{"formula": "Sc6Al2C", "sg": "Fm-3m", "xc": "r2SCAN with the coupling to phonons", "linear specific heat coefficient γel (r2SCAN, incl. any SOC correction) [mJ/(mol K²)]": 24.59}
{"formula": "VFeCoZn", "sg": "#216", "xc": "r2SCAN", "imaginary dielectric function ε2 (interband only) at 0.5 eV": 84, "imaginary dielectric function ε2 (interband only) at 0.75 eV": 38, "imaginary dielectric function ε2 (interband only) at 1 eV": 38, "imaginary dielectric function ε2 (interband only) at 1.25 eV": 34, "imaginary dielectric function ε2 (interband only) at 1.5 eV": 31, "imaginary dielectric function ε2 (interband only) at 2 eV": 27}
{"formula": "NpBC", "sg": "#63", "xc": "r2SCAN", "max. atomic moment [μ_B]": 2.68, "μ_0M_s [T]": 0.00, "magnitude of the spin polarisation P at the Fermi energy [%]": 0.00, "E(lowest non-FM order) − E(FM) [meV per magnetic atom]": -65}
{"formula": "Zn4Ta2O9", "sg": "#60", "xc": "r2SCAN", "volume per atom [Å3/atom]": 11.0}
{"formula": "C10H6N2Se2", "sg": "P-1", "xc": "HSE06+D3(BJ)", "theoretical Eg^dir [eV]": 0.755}
{"formula": "Zr6FeSn2", "sg": "#189", "xc": "r2SCAN", "absolute local spin moment on Fe including SOC [μ_B]": 1.81}
{"formula": "Pt3Pb2Te2", "sg": "#166", "xc": "r2SCAN", "ratio of the second-largest to the largest principal plasma energy": 1, "solar absorptance αs (flat surface) [%]": 51, "visible light transmittance of a film 10 nm thick [%]": 25, "plasmonic FOM (−Re ε/Im ε) at 633 nm": 0.00, "633 nm reflectivity [%]": 47, "difference in reflectivity between polarization directions at a wavelength of 633 nm [points]": 6}
{"formula": "Tl2Au2P2Se6", "sg": "#12", "xc": "r2SCAN+rVV10 shifted to the HSE06 gap", "refractive index at 589 nm at 17° to the c axis": 3.22, "refractive index for 589 nm light polarised at an angle of 14° to the a-axis": 3.35, "real part of the refractive index for E ∥ b at 589 nm": 3.38}
{"formula": "mitscherlichite (K2CuCl4·2H2O)", "xc": "r2SCAN+U", "average Bader volume per K atom [Å3]": 21.1, "average Bader volume per Cu atom [Å3]": 10.4, "average Bader volume per O atom [Å3]": 16.7, "average Bader volume per H atom [Å3]": 1.9, "average Bader volume per Cl atom [Å3]": 31.0}
{"formula": "RuRhCoNi2", "sg": "#8", "xc": "r2SCAN+rVV10", "net magnetization [μB/atom]": 1.06}
{"formula": "KHF", "sg": "C2/m", "xc": "r2SCAN+rVV10", "H quadrupolar coupling constant CQ (absolute value) [MHz]": 0.199, "highest zero-field quadrupole resonance frequency of the H nuclei [MHz]": 0.150, "EFG Vzz (F) [×10²¹ V/m²]": 0.54, "η of the EFG at F": 0.09}
{"formula": "YGe(010) (Cmcm) on a Te2O5(001) (P2_1) substrate", "xc": "r2SCAN+rVV10", "minimum atom–atom distance between film and substrate [Å]": 2.11, "interfacial dipole energy [eV]": -2.72}
{"formula": "MnIr4", "sg": "#87", "xc": "r2SCAN", "EFG Vzz (Mn) [×10²¹ V/m²]": 0.53, "η of the EFG at Mn": 0.00, "Mn quadrupolar coupling constant CQ (absolute value) [MHz]": 4.24, "highest zero-field quadrupole resonance frequency of the Mn nuclei [MHz]": 1.27}
{"formula": "CsC2O2", "sg": "#12", "xc": "r2SCAN", "conduction-band density-of-states effective mass [m_e]": 9.8, "effective density of states in the conduction band at 300 K [per cm³]": 7.8e+20, "CB1–CB2 separation [eV]": 0.01, "valence-band hole effective mass [m_e]": 6.2, "hole DOS mass mdh [m_e]": 10, "NV (300 K) [per cm³]": 8.4e+20}
{"formula": "Mg(VxAl1−x)2O4 (x = 0.625)", "sg": "#88", "case": "random substitutional alloy", "xc": "HSE06", "theoretical energy gap [eV]": 2.94}
{"formula": "C18H12Lu2O14", "sg": "P-1", "case": "S on O's site, site 2i at 0.25 0.99 0.61", "xc": "HSE06", "(+/0) donor level above the valence band [eV]": 0.72, "(+/0) donor level below the conduction band [eV]": 3.60}
{"formula": "Au/InAs(001) interface", "xc": "r2SCAN with HSE06 band edges", "remark": "this method failed a lab check: a barrier's change between two contacts on one III–V crystal; this method failed a lab check: a barrier's change between two nitrides or other such compounds on Si or Ge", "EF − Ev at the interface [eV]": 0.627, "experiment": "Au on InAs: Schottky barrier for holes 0.47 eV"}
{"formula": "Ge4RuP4", "sg": "P1", "case": "+3% biaxial strain in the (001) plane", "xc": "PET-MAD-S 1.6 (machine-learned potential)", "lowest optical phonon frequency at Γ (imaginary shown as negative) [1/cm]": 127.3}
{"formula": "BaCoGe", "sg": "#67", "xc": "r2SCAN+rVV10", "number of electrons in occupied 4p states per Ge atom": 3.6, "occupied Ge 4p band center relative to the Fermi level [eV]": -2.63}
{"formula": "Ta4GaP", "sg": "#124", "xc": "r2SCAN", "average Bader charge of Ta [e]": 0.68, "average Bader charge of Ga [e]": -1.09, "average Bader charge of P [e]": -1.64}
{"formula": "NiGaSbS4", "sg": "Pm", "xc": "r2SCAN+rVV10", "volume per atom [Å3/atom]": 21.4}
{"formula": "ZnSnBiAs", "sg": "#9", "xc": "r2SCAN+rVV10", "bulk modulus K [GPa]": 51}
{"formula": "NaH2S2O4", "sg": "#5", "case": "P_S (3-fold site), on 1 of 8 sublattice sites", "xc": "r2SCAN+D3(BJ)", "total spin magnetic moment of the cell [μ_B]": 1, "maximum site-projected spin moment [μ_B]": 0.263}
{"formula": "HfCrSi2", "sg": "#55", "xc": "r2SCAN", "number of electrons in occupied 5d states per Hf atom": 3.2, "occupied Hf 5d band center relative to the Fermi level [eV]": -3.01, "number of electrons in occupied 3d states per Cr atom": 5.4, "occupied Cr 3d band center relative to the Fermi level [eV]": -2.12, "number of electrons in occupied 3p states per Si atom": 2.8, "occupied Si 3p band center relative to the Fermi level [eV]": -3.91}